Calculated properties

BiAsSTe2 in R3m, No. 160 | r²SCAN+rVV10 | unit cell volume (hexagonal axes, Z = 3): 429.3 Å³
LaSb2 in P4/nmm, No. 129 | DFT (PBEsol) | unit cell volume: 175.1 Å³ | number of formula units Z: 2
AlScZnMgS5 in P3m1, No. 156 | r2SCAN meta-GGA | unit cell volume (Z = 1): 183.3 Å³ | volume per atom: 20.37 Å³
RuCo2Ir2ZnGa2 in P4mm | HSE06 hybrid DFT | unit cell volume (8 atoms): 106.8 Å³
Cu2SeTe in P-6m2 | r2SCAN meta-GGA | unit cell volume: 75.01 Å³ | number of formula units Z: 1
SnMgLi2 in F-43m, No. 216 | HSE06 hybrid DFT | unit cell volume: 307.2 Å³ | number of formula units Z: 4
BeCu2SiSe4 in Pmn21, No. 31 | r2SCAN meta-GGA | unit cell volume (Z = 2): 315.4 Å³
Be2Cs3I7 in P63, No. 173 | r²SCAN+rVV10 | unit cell volume (Z = 2): 1101 Å³ | volume per atom: 45.88 Å³
Co2B in I4/mcm, No. 140 | SOGGA11 | unit cell volume: 108.6 Å³ | number of atoms in the cell: 12
ZrO2 in C2/m, No. 12 | rigid-ion Morse (force field) | unit cell volume (Z = 8): 361.5 Å³
Ga2CuIr2MnTi2 in P-4m2, No. 115 | HSE06 hybrid DFT | unit cell volume (8 atoms): 109.0 Å³ | volume per atom: 13.62 Å³
Sc5Si3 in I4/mcm | r2SCAN meta-GGA | unit cell volume (Z = 4): 626.6 Å³
Ni9FeTi2 in P4/mmm, No. 123 | DFT (PBEsol) | unit cell volume: 132.7 Å³ | number of formula units Z: 1 | volume per atom: 11.06 Å³
FeKCs2F6 in P4/mmm, No. 123 | r²SCAN+U | unit cell volume (10 atoms): 188.2 Å³ | volume per atom: 18.82 Å³
MoWSi4 in Cmmm, No. 65 | PET-MAD-S 1.6 (machine-learned potential) | unit cell volume: 159.6 Å³ | number of formula units Z: 2
GaZn3Pd3Ba3Si2 in Cm, No. 8 | vdW-DF-cx | unit cell volume: 562.4 Å³ | number of atoms in the cell: 24
ZnNi2Nb2 in P4/mbm, No. 127 | r2SCAN meta-GGA | unit cell volume: 143.7 Å³ | number of formula units Z: 2
FeRu2LaO6 in R3, No. 146 | OFR2 (remark: doubtful) | unit cell volume (hexagonal axes, 30 atoms): 341.8 Å³
Ba3SiS2O3 in R3m, No. 160 | DFT (PBEsol) | unit cell volume (hexagonal axes, 27 atoms): 623.9 Å³
orthorhombic SnAg3 | DFT (PBE) | unit cell volume (8 atoms): 154.6 Å³ | volume per atom: 19.33 Å³
MnLi2Cl4 in R3m, No. 160 | r²SCAN+U+rVV10 | unit cell volume (hexagonal axes, 42 atoms): 850.1 Å³
Ga2MgSc2 in P4/mbm, No. 127 | r2SCAN meta-GGA | unit cell volume: 198.8 Å³ | number of atoms in the cell: 10
MnNi5Cu2 in I4/mmm | PET-OMat-S (machine-learned potential) | unit cell volume (16 atoms): 179.4 Å³
IrMo2Si3 in P4/mmm, No. 123 | HSE06 hybrid DFT | unit cell volume (Z = 1): 80.23 Å³